nickeline (nickel arsenide) (space group P63/mmc, No. 194), (10-10) surface plane, slab: large by RPBE => RPBE adsorption energy of H2O -0.04 eV, RPBE adsorption energy of NH3 -0.17 eV, ΔE_H2O* − ΔE_NH3* calculated with RPBE 0.126 eV